Computed values

crystal; space group; system; theory; result
NaCeTi2O6; Pmn21; -; r2SCAN+U; "energy above hull 0.0 meV/atom; density 5.17 g/cm³"
Ca3MgSn2; Ibam; -; r²SCAN; "mean on site force constant (Ca) 56 N/m; mean on site force constant (Mg) 53 N/m; mean on site force constant (Sn) 73 N/m"
double perovskite Sr2NiUO6; -; (10-1) slab, outermost layer a half layer of O, subsurface a half layer of O and O; r2SCAN+U; "filled surface states above valence top 0.24 eV; tensile surface stress averaged over directions 0.0 N/m"
KInO2; R-3m; (10-14) surface; the study of adsorption in HSE06 (starting from r2SCAN's structures); adsorption energy of H2O by HSE06 -0.81 eV
In(101)/ErAs(100); -; -; r2SCAN+rVV10; "work of separation 0.889 J/m²; shortest distance across 2.83 Å; contact potential -0.120 eV"
SrIr2Zn3; Cmcm; -; r²SCAN; "width of hyperbolic range 0.00 eV; mean interband ε2 from 800 to 2500 nm 34"
EuPtCd; Pnma; -; r²SCAN; "states at the Fermi level per eV per atom of its element (Eu 5d) 0.44; states at the Fermi level per eV per atom of its element (Eu 4f) 0.62; states at the Fermi level per eV per atom of its element (Pt 5d) 0.14; states at the Fermi level per eV per atom of its element (Cd 4d) 0.006"
KYbSiS4; P21; -; HSE06+D3; formation energy -1.54 eV/atom